MgCr2O4 (Cmc21) was studied in PBE, where its unit cell volume (28 atoms) equals 267.5 Å³.
Within LAK, TiTaW4 (Cmmm) is found to have a unit cell volume of 200.1 Å³ and a number of formula units Z of 2.
Th2Sb2TeSe (P4mm) was studied in r2SCAN+rVV10, where its unit cell volume equals 170.1 Å³, its number of formula units Z equals 1 and its volume per atom equals 28.35 Å³.
Within WC, CuAg2Pt3 (P-3m1) is found to have a unit cell volume (Z = 1) of 90.19 Å³.
Cr5B3 (I4/mcm) was studied in revTPSS, where its unit cell volume equals 287.0 Å³ and its number of formula units Z equals 4.
Within PBE+D3(BJ), 1T-TaS2 (P-3m1) is found to have a unit cell volume (Z = 1) of 55.43 Å³.
C2N2Se3 (Pnma) was studied in r2SCAN+D3(BJ), where its unit cell volume equals 590.1 Å³ and its number of formula units Z equals 4.
Zn3Tl (Immm) was studied in PBEsol, where its unit cell volume (Z = 2) equals 148.1 Å³.
CoRh2Pt5 (Fmmm) was studied in r2SCAN, where its unit cell volume equals 467.2 Å³, its number of formula units Z equals 4 and its volume per atom equals 14.60 Å³.
CuBe3 (C2/m) was studied in LDA, where its unit cell volume (Z = 4) equals 134.2 Å³.
Heusler AlHfPd2 (Fm-3m) was studied in PBEsol, where its unit cell volume (16 atoms) equals 256.2 Å³.
Within r2SCAN, VMgBiO5 (P2_1/c) is found to have a unit cell volume of 445.1 Å³ and a number of atoms in the cell of 32.
Hg3Sb (Fm-3m) was studied in PBEsol, where its unit cell volume equals 385.2 Å³ and its number of atoms in the cell equals 16.
Within r2SCAN, AuV2Ge (Pmmn) is found to have a unit cell volume (48 atoms) of 731.0 Å³ and a volume per atom of 15.23 Å³.
Au2KCsF8 (Imm2) was studied in HISS+SOC, where its unit cell volume (24 atoms) equals 442.4 Å³.
Mg2TeS (Cm) was studied in revTPSS, where its unit cell volume (16 atoms) equals 446.0 Å³ and its volume per atom equals 27.88 Å³.
Within vdW-DF3-opt2, V3Zn (Pm-3n) is found to have a unit cell volume (8 atoms) of 105.1 Å³ and a volume per atom of 13.14 Å³.
Within SevenNet-l3i5 (machine-learned potential), NiPtFeMn (Pmmm) is found to have a unit cell volume (Z = 1) of 50.71 Å³.
Within PBEsol, FeMnB8 (P2/m) is found to have a unit cell volume of 70.82 Å³, a number of atoms in the cell of 10 and a volume per atom of 7.082 Å³.
K2Au2SeS3 (Amm2) was studied in SevenNet-0 (machine-learned potential), where its unit cell volume equals 426.7 Å³, its number of formula units Z equals 2 and its volume per atom equals 26.67 Å³.
Within r2SCAN, Al6Fe3Mn (Amm2) (remark: doubtful) is found to have a unit cell volume of 256.7 Å³ and a number of formula units Z of 2.
Within PBEsol, ZnCdMgTe3 (P6_3mc) is found to have a unit cell volume of 381.5 Å³ and a number of atoms in the cell of 12.
AuCu3-type Pt3Tm was studied in r2SCAN+D4, where its unit cell volume equals 66.16 Å³, its number of atoms in the cell equals 4 and its volume per atom equals 16.54 Å³.
ZnAlGaSe4 (I-4) was studied in r2SCAN, where its unit cell volume (14 atoms) equals 338.9 Å³ and its volume per atom equals 24.21 Å³.
Within r2SCAN, Mg6AuSb (Amm2) is found to have a unit cell volume (Z = 2) of 349.5 Å³ and a volume per atom of 21.84 Å³.
Within r2SCAN, CsLa2Ir2Si7 (Cmcm) is found to have a unit cell volume of 1009 Å³, a number of atoms in the cell of 48 and a volume per atom of 21.03 Å³.
Within PET-OMat-S (machine-learned potential), fluorite CdF2 (Fm-3m) is found to have a unit cell volume (Z = 4) of 165.6 Å³.
Nb3Tb2Ge4 (Pnma) was studied in r2SCAN, where its unit cell volume equals 681.5 Å³, its number of atoms in the cell equals 36 and its volume per atom equals 18.93 Å³.
SnMgO3 (R-3c) was studied in r2SCAN, where its unit cell volume (hexagonal axes) equals 343.7 Å³ and its number of atoms in the cell equals 30.
Gd4B2C3 (Pbam) was studied in PBE+U, where its unit cell volume equals 328.0 Å³ and its number of atoms in the cell equals 18.
Within PBE, In3Pd4Tm (P4/mmm) is found to have a unit cell volume (8 atoms) of 149.0 Å³ and a volume per atom of 18.63 Å³.
Within PET-MAD-S 1.6 (machine-learned potential), GaRbF4 (I-4m2) is found to have a unit cell volume of 208.6 Å³ and a number of formula units Z of 2.